DFT results

MACE-MPA-0 (machine-learned potential) run on Ir₂Rh₂Zn₂AlIn (P4̄2m, tetragonal) finished: unit-cell volume (16 atoms) = 234.2 Å³
DFT (PBE) run on AsNbO₄ (Cmcm, orthorhombic) finished: unit-cell volume (Z = 4) = 330.5 Å³
DFT (r2SCAN) run on TaRhRu₂ (I4̄m2, tetragonal) finished: unit-cell volume = 116.2 Å³, number of formula units Z = 2
MACE-MPA-0 (machine-learned potential) run on GaZrCN (R3m) finished: unit-cell volume (hexagonal axes) = 140.1 Å³, number of atoms in the cell = 12, volume per atom = 11.67 Å³
PBE+U run on GdNi4Cd2 (I4/mcm) finished: unit-cell volume = 465.6 Å³, number of formula units Z = 4
DFT (r2SCAN) run on Ca₂Sc₃S₆ (C2/m, monoclinic) finished: unit-cell volume = 471.9 Å³, number of atoms in the cell = 22
HSEsol run on KAg11V4O16 (Pbca) finished: unit-cell volume = 1815 Å³, number of atoms in the cell = 128
hybrid DFT (HSE06) run on TiNbSn2As2 (P4mm) finished: unit-cell volume (Z = 1) = 117.4 Å³
r2SCAN+rVV10 run on AgRhP₂Se₆ (P2/c, monoclinic) finished: unit-cell volume (20 atoms) = 460.0 Å³
HSE06+D3(BJ) run on Ga2As2Se3Te3 (P2/m) finished: unit-cell volume (10 atoms) = 233.0 Å³
DFT (PBEsol) run on HfTa₂W₃C₆ (Pm, monoclinic) finished: unit-cell volume (Z = 1) = 129.3 Å³, volume per atom = 10.78 Å³
DFT (PBEsol) run on tungsten(VI) sulfide (Pmma, orthorhombic) finished: unit-cell volume (Z = 2) = 224.9 Å³
DFT (r2SCAN) run on LiNbIrAl (P4̄2m, tetragonal) finished: unit-cell volume (16 atoms) = 236.2 Å³
PET-OMat-S (machine-learned potential) run on ZrTaWMo (Pm) finished: unit-cell volume (Z = 1) = 71.26 Å³, volume per atom = 17.82 Å³
r2SCAN+rVV10 run on CsIn₅(TeO₃)₄Br₈ (P1, triclinic) finished: unit-cell volume = 669.6 Å³, number of atoms in the cell = 30
DFT (r2SCAN) run on Eu₂Cu(SO₄)₂(OH)₄ (P2₁/c, monoclinic) finished: unit-cell volume (42 atoms) = 466.2 Å³
DFT (PBE) run on rhodium monotelluride (P6₃mc, hexagonal) finished: unit-cell volume = 98.10 Å³, number of formula units Z = 2, volume per atom = 24.52 Å³
PET-MAD-S 1.6 (machine-learned potential) run on Sc₂AgCu (P4mm, tetragonal) finished: unit-cell volume (Z = 1) = 75.81 Å³
DFT (r2SCAN) run on CaNiAl3 (Pnma) finished: unit-cell volume (20 atoms) = 356.4 Å³, volume per atom = 17.82 Å³
DFT (PBEsol) run on AgHSe (Cc, monoclinic) (remark: doubtful) finished: unit-cell volume = 221.3 Å³, number of atoms in the cell = 12
rev-vdW-DF2 run on tetrafluorogermane (C2/c, monoclinic) finished: unit-cell volume (20 atoms) = 299.4 Å³
PET-MAD-S 1.6 (machine-learned potential) run on Hg₅S₄Se (I4̄m2, tetragonal) finished: unit-cell volume = 536.8 Å³, number of formula units Z = 2
DFT (PBEsol) run on Al₂SbP (P4̄m2, tetragonal) finished: unit-cell volume = 98.22 Å³, number of formula units Z = 1
DFT (r2SCAN) run on CaMgAg₄ (P6/mmm, hexagonal) finished: unit-cell volume = 127.3 Å³, number of formula units Z = 1